DFT results

According to HSE06, NbBiBa2O6 in C2/m has a volume of the conventional unit cell (Z = 2) of 312.7 Å³. According to HISS, BiNa3Se4 in Cmmm has a volume of the conventional unit cell (Z = 2) of 407.4 Å³.